Calculated properties

At the derived from ABINIT (r2SCAN) and from the RPA on formation and cohesion (on r2SCAN's orbitals) level, Hf2S (P63/mmc) shows a ΔEf(RPA) − ΔEf(DFT) of 0.055 eV per atom.